Simulation summary

## InAuCu2 in #123
PBEsol results
cell volume V: 60.61 Å³
number of formula units Z: 1

## GaRhSr in #129
HISS results
unit cell volume: 145.6 Å³
number of atoms in the cell: 6

## brannerite V2CdO6
LDA results
volume of the conventional unit cell (18 atoms): 203.7 Å³

## PuLiKO3 in #11
r²SCAN+U results
cell volume V: 191.9 Å³
number of formula units Z: 2